Computed values

Crystal & Space group & Theory & Result \\
\hline
ZrReSi & P-62m & r2SCAN meta-GGA & Zr-site V$_{zz}$ 5.39 ×10²¹ V/m²; asymmetry parameter η of the Zr EFG tensor 0.48; modulus of the zirconium nuclear quadrupole coupling e²Qq/h 22.9 MHz; highest ν$_{NQR}$(Zr) 6.60 MHz; Re-site V$_{zz}$ 19.9 ×10²¹ V/m²; asymmetry parameter η of the Re EFG tensor 0.13 \\
Hf$_3$RhAu$_2$Al$_3$ & P$\bar{6}$2m & r2SCAN meta-GGA & Hf-site V$_{zz}$ -12.1 ×10²¹ V/m²; asymmetry parameter η of the Hf EFG tensor 0.60; modulus of the hafnium nuclear quadrupole coupling e²Qq/h 987 MHz; highest ν$_{NQR}$(Hf) 204 MHz; Rh-site V$_{zz}$ -6.22 ×10²¹ V/m²; asymmetry parameter η of the Rh EFG tensor 0.00 \\
Cm2O2Se & P-3m1 & r2SCAN meta-GGA & O-site V$_{zz}$ -1.49 ×10²¹ V/m²; asymmetry parameter η of the O EFG tensor 0.02; modulus of the oxygen nuclear quadrupole coupling e²Qq/h 0.923 MHz; highest ν$_{NQR}$(O) 0.277 MHz; Se-site V$_{zz}$ 5.44 ×10²¹ V/m²; asymmetry parameter η of the Se EFG tensor 0.01 \\
La2Cu3Au2 & C2/m & r2SCAN meta-GGA & La-site V$_{zz}$ -3.60 ×10²¹ V/m²; modulus of the lanthanum nuclear quadrupole coupling e²Qq/h 17.9 MHz; highest ν$_{NQR}$(La) 3.84 MHz \\
ZrAlSi & Cmcm & r2SCAN meta-GGA & Zr-site V$_{zz}$ 2.65 ×10²¹ V/m²; asymmetry parameter η of the Zr EFG tensor 0.30; modulus of the zirconium nuclear quadrupole coupling e²Qq/h 11.3 MHz; highest ν$_{NQR}$(Zr) 3.32 MHz; Al-site V$_{zz}$ -1.40 ×10²¹ V/m²; asymmetry parameter η of the Al EFG tensor 0.02 \\
CuMnO$_3$F & C2/m & r2SCAN+U & Cu-site V$_{zz}$ -22.6 ×10²¹ V/m²; asymmetry parameter η of the Cu EFG tensor 0.14; modulus of the copper nuclear quadrupole coupling e²Qq/h 120 MHz; highest ν$_{NQR}$(Cu) 60.2 MHz; Mn-site V$_{zz}$ 1.91 ×10²¹ V/m²; asymmetry parameter η of the Mn EFG tensor 0.44 \\
MgRhIrO$_6$ & P$\bar{3}$1c & r2SCAN meta-GGA & Mg-site V$_{zz}$ 0.14 ×10²¹ V/m²; asymmetry parameter η of the Mg EFG tensor 0.00; modulus of the magnesium nuclear quadrupole coupling e²Qq/h 0.674 MHz; highest ν$_{NQR}$(Mg) 0.202 MHz; Rh-site V$_{zz}$ 5.06 ×10²¹ V/m²; asymmetry parameter η of the Rh EFG tensor 0.00 \\
BaSrCu$_2$O$_4$ & P4/mmm & r2SCAN+U & Ba-site V$_{zz}$ -21.5 ×10²¹ V/m²; asymmetry parameter η of the Ba EFG tensor 0.00; modulus of the barium nuclear quadrupole coupling e²Qq/h 123 MHz; highest ν$_{NQR}$(Ba) 61.4 MHz; Sr-site V$_{zz}$ -5.82 ×10²¹ V/m²; asymmetry parameter η of the Sr EFG tensor 0.00 \\
La$_4$CSe$_2$S & P2/m & r2SCAN+rVV10 & C-site V$_{zz}$ 0.15 ×10²¹ V/m²; asymmetry parameter η of the C EFG tensor 0.82; S-site V$_{zz}$ -0.39 ×10²¹ V/m²; asymmetry parameter η of the S EFG tensor 0.24; modulus of the sulfur nuclear quadrupole coupling e²Qq/h 0.657 MHz; highest ν$_{NQR}$(S) 0.332 MHz \\
CrHfTe$_4$ & P2/m & r2SCAN+rVV10 & Cr-site V$_{zz}$ 1.81 ×10²¹ V/m²; asymmetry parameter η of the Cr EFG tensor 0.54; modulus of the chromium nuclear quadrupole coupling e²Qq/h 6.55 MHz; highest ν$_{NQR}$(Cr) 3.43 MHz; Hf-site V$_{zz}$ -8.82 ×10²¹ V/m²; asymmetry parameter η of the Hf EFG tensor 0.49 \\
Ba(OH)$_2$·3H$_2$O & Pnma & r2SCAN+rVV10 & Ba-site V$_{zz}$ -3.73 ×10²¹ V/m²; asymmetry parameter η of the Ba EFG tensor 0.89; modulus of the barium nuclear quadrupole coupling e²Qq/h 21.3 MHz; highest ν$_{NQR}$(Ba) 11.9 MHz \\
CaYPdZn & Amm2 & r2SCAN meta-GGA & Ca-site V$_{zz}$ 1.09 ×10²¹ V/m²; asymmetry parameter η of the Ca EFG tensor 0.83; modulus of the calcium nuclear quadrupole coupling e²Qq/h 1.07 MHz; highest ν$_{NQR}$(Ca) 0.213 MHz; Y-site V$_{zz}$ -3.16 ×10²¹ V/m²; asymmetry parameter η of the Y EFG tensor 0.81 \\
Mn$_5$Si & Cmmm & r2SCAN meta-GGA & Si-site V$_{zz}$ 0.57 ×10²¹ V/m²; asymmetry parameter η of the Si EFG tensor 0.50 \\
Sc$_6$Si$_2$PSe$_3$ & C2/m & r2SCAN meta-GGA & Si-site V$_{zz}$ -0.37 ×10²¹ V/m²; asymmetry parameter η of the Si EFG tensor 0.44; P-site V$_{zz}$ -0.24 ×10²¹ V/m²; asymmetry parameter η of the P EFG tensor 0.37 \\
Ba4Ir2CuZn & P-6m2 & r2SCAN+rVV10 & Cu-site V$_{zz}$ 5.56 ×10²¹ V/m²; asymmetry parameter η of the Cu EFG tensor 0.00; modulus of the copper nuclear quadrupole coupling e²Qq/h 29.6 MHz; highest ν$_{NQR}$(Cu) 14.8 MHz; Zn-site V$_{zz}$ 9.84 ×10²¹ V/m²; asymmetry parameter η of the Zn EFG tensor 0.00 \\
Hf$_2$Ni$_2$Pd$_2$InAl & P$\bar{4}$m2 & r2SCAN meta-GGA & Ni-site V$_{zz}$ -0.52 ×10²¹ V/m²; asymmetry parameter η of the Ni EFG tensor 0.00; modulus of the nickel nuclear quadrupole coupling e²Qq/h 2.02 MHz; highest ν$_{NQR}$(Ni) 1.01 MHz; Pd-site V$_{zz}$ 1.39 ×10²¹ V/m²; asymmetry parameter η of the Pd EFG tensor 0.14 \\
Y2Pt4GaAl3 & P-4m2 & r2SCAN meta-GGA & Y-site V$_{zz}$ 5.61 ×10²¹ V/m²; asymmetry parameter η of the Y EFG tensor 0.15; Ga-site V$_{zz}$ -1.19 ×10²¹ V/m²; asymmetry parameter η of the Ga EFG tensor 0.00; modulus of the gallium nuclear quadrupole coupling e²Qq/h 4.93 MHz; highest ν$_{NQR}$(Ga) 2.47 MHz \\
LaPd$_2$Bi$_2$ & P4/nmm & r2SCAN+rVV10 & La-site V$_{zz}$ 0.89 ×10²¹ V/m²; asymmetry parameter η of the La EFG tensor 0.00; modulus of the lanthanum nuclear quadrupole coupling e²Qq/h 4.41 MHz; highest ν$_{NQR}$(La) 0.945 MHz \\
CaAg$_{10}$In$_2$ & Fmmm & r2SCAN meta-GGA & Ca-site V$_{zz}$ -0.11 ×10²¹ V/m²; asymmetry parameter η of the Ca EFG tensor 0.80; modulus of the calcium nuclear quadrupole coupling e²Qq/h 0.107 MHz; highest ν$_{NQR}$(Ca) 0.021 MHz; In-site V$_{zz}$ -4.87 ×10²¹ V/m²; asymmetry parameter η of the In EFG tensor 0.37 \\
BaSr2Ca2 & P4/mbm & r2SCAN meta-GGA & Ba-site V$_{zz}$ 8.88 ×10²¹ V/m²; asymmetry parameter η of the Ba EFG tensor 0.00; modulus of the barium nuclear quadrupole coupling e²Qq/h 50.7 MHz; highest ν$_{NQR}$(Ba) 25.3 MHz; Sr-site V$_{zz}$ -1.94 ×10²¹ V/m²; asymmetry parameter η of the Sr EFG tensor 0.49 \\
Ba$_4$SnTe$_5$ & I4/mmm & r2SCAN+rVV10 & Sn-site V$_{zz}$ -3.54 ×10²¹ V/m²; asymmetry parameter η of the Sn EFG tensor 0.00 \\
YCuO$_3$ & P6$_3$cm & r2SCAN meta-GGA & Cu-site V$_{zz}$ 11.8 ×10²¹ V/m²; asymmetry parameter η of the Cu EFG tensor 0.01; modulus of the copper nuclear quadrupole coupling e²Qq/h 63.0 MHz; highest ν$_{NQR}$(Cu) 31.5 MHz \\
Zr3AgO & Cmcm & r2SCAN meta-GGA & Ag-site V$_{zz}$ 12.1 ×10²¹ V/m²; asymmetry parameter η of the Ag EFG tensor 0.25; O-site V$_{zz}$ -0.62 ×10²¹ V/m²; asymmetry parameter η of the O EFG tensor 0.44; modulus of the oxygen nuclear quadrupole coupling e²Qq/h 0.382 MHz; highest ν$_{NQR}$(O) 0.111 MHz \\
Ca2Rh3Cu & R-3m & r2SCAN meta-GGA & Ca-site V$_{zz}$ -0.55 ×10²¹ V/m²; asymmetry parameter η of the Ca EFG tensor 0.00; modulus of the calcium nuclear quadrupole coupling e²Qq/h 0.543 MHz; highest ν$_{NQR}$(Ca) 0.116 MHz; Rh-site V$_{zz}$ 4.53 ×10²¹ V/m²; asymmetry parameter η of the Rh EFG tensor 0.67 \\